Formula	Symmetry	Functional	Remark	Result
Cs2SiS3	C2/m	r2SCAN meta-GGA	-	unit cell volume (Z = 4) 810.0 Å³
Na3MoF6	P2_1/c, No. 14	r2SCAN meta-GGA	-	unit cell volume (Z = 2) 261.2 Å³; volume per atom 13.06 Å³
vanadium(IV) telluride	P-3m1, No. 164	r2SCAN+rVV10	-	unit cell volume (3 atoms) 77.31 Å³
Ag5Al6	Immm, No. 71	DFT (PBEsol)	-	unit cell volume 369.7 Å³; number of formula units Z 2
Fe2Co3Ag3	P4mm, No. 99	EAM (force field)	-	unit cell volume 109.7 Å³; number of atoms in the cell 8
Bi4SSeTe4	C2/m	PET-OMAD-S+D3(BJ) (machine-learned potential)	-	unit cell volume (20 atoms) 586.0 Å³
BeHg3S4	I-42m, No. 121	HSE06 hybrid DFT	-	unit cell volume 357.2 Å³; number of atoms in the cell 16
ZrTi6PtSi8	Pm, No. 6	PET-OMat-S (machine-learned potential)	-	unit cell volume (16 atoms) 245.5 Å³
Al2Ge2O7	C2/c, No. 15	HSE06 hybrid DFT	-	unit cell volume (44 atoms) 507.3 Å³; volume per atom 11.53 Å³
Ho2FeSe4	Fd-3m	DFT (PBE)	-	unit cell volume 1501 Å³; number of atoms in the cell 56
germanium monoselenide	C2/m, No. 12	r2SCAN+rVV10	-	unit cell volume 189.7 Å³; number of formula units Z 4
PBrCl8	Cm, No. 8	r2SCAN+rVV10	-	unit cell volume (Z = 2) 549.6 Å³
CrCu2ScN	P4/mmm, No. 123	r2SCAN meta-GGA	doubtful	unit cell volume (5 atoms) 65.55 Å³
HfIr8	I4/mmm, No. 139	r2SCAN meta-GGA	-	unit cell volume 265.6 Å³; number of formula units Z 2
ScAsO3	R-3, No. 148	vdW-DF-cx	-	unit cell volume (hexagonal axes, Z = 6) 437.4 Å³; volume per atom 14.58 Å³
tetragonal silicon(IV) sulfide	I-42d, No. 122	r2SCAN meta-GGA	-	unit cell volume (12 atoms) 268.2 Å³; volume per atom 22.35 Å³
Ce3Pd4Si4	Immm	r2SCAN meta-GGA	-	unit cell volume (22 atoms) 435.2 Å³
RbCaSbBr6	P312, No. 149	DFT-LDA	doubtful: it relaxed to a cell whose proportions differ from the given one's by over 8%	unit cell volume (Z = 1) 314.0 Å³
Be2PN3	Cmc2_1, No. 36	r2SCAN meta-GGA	-	unit cell volume 187.4 Å³; number of formula units Z 4; volume per atom 7.810 Å³
Ag6CoO4	P6_3mc, No. 186	PBE+U	-	unit cell volume (22 atoms) 316.6 Å³
La3PtAu3	C2/m, No. 12	r2SCAN meta-GGA	-	unit cell volume 731.1 Å³; number of atoms in the cell 28
Sr4MgSe5	R-3m, No. 166	r2SCAN meta-GGA	-	unit cell volume (hexagonal axes) 859.1 Å³; number of atoms in the cell 30; volume per atom 28.64 Å³
1T-HfTe2	P-3m1	r2SCAN+rVV10	-	unit cell volume (3 atoms) 92.55 Å³
barium metaphosphate	P1, No. 1	r2SCAN meta-GGA	-	unit cell volume (Z = 1) 136.3 Å³; volume per atom 15.15 Å³
Ta3NbNi2	Fmm2	DFT (PBEsol)	-	unit cell volume 365.4 Å³; number of formula units Z 4
TiCo3Pt5	Imm2, No. 44	EAM (force field)	-	unit cell volume 247.7 Å³; number of formula units Z 2
PbBi2O6	P-31m, No. 162	WC	-	unit cell volume 146.4 Å³; number of formula units Z 1; volume per atom 16.27 Å³
ordered Ge0.25Si0.75O2	C2/m, No. 12	DFT-LDA	-	unit cell volume 193.7 Å³; number of atoms in the cell 24
Ti5Ru3	Im-3m	HSE12s	-	unit cell volume (Z = 2) 236.7 Å³
LuMgHf2O5N	P2_1, No. 4	r2SCANh	-	unit cell volume (20 atoms) 232.4 Å³; volume per atom 11.62 Å³
W2GaC	Cm, No. 8	SG4	-	unit cell volume (8 atoms) 104.0 Å³
Ti3AlGa	Cm	PET-OMat-S (machine-learned potential)	-	unit cell volume 163.9 Å³; number of formula units Z 2